Simulation summary

1. KGe3NbO9 (P-6c2): r²SCAN hydrostatic piezoelectric strain constant 0.0 pC/N, maximum shear piezoelectric coefficient 1.7 pC/N, maximum thickness-shear electromechanical coupling coefficient k² 0.1 %
2. MgZrO3 (R3c): r²SCAN hydrostatic piezoelectric strain constant 3.7 pC/N, lowest eigenvalue of the piezoelectric strain tensor d_3jk (field along polar axis 3) 1.1 pC/N, maximum shear piezoelectric coefficient 9.2 pC/N, maximum thickness-shear electromechanical coupling coefficient k² 3.3 %
3. KI5O12 (C2): r²SCAN hydrostatic piezoelectric strain constant 16.7 pC/N, lowest eigenvalue of the piezoelectric strain tensor d_3jk (field along polar axis 3) 3.4 pC/N, maximum shear piezoelectric coefficient 83.9 pC/N, maximum thickness-shear electromechanical coupling coefficient k² 29.9 %
4. La3AgSiS7 (P63): r²SCAN hydrostatic piezoelectric strain constant 2.3 pC/N, lowest eigenvalue of the piezoelectric strain tensor d_3jk (field along polar axis 3) -4.8 pC/N, maximum shear piezoelectric coefficient 10.7 pC/N, maximum thickness-shear electromechanical coupling coefficient k² 1.9 %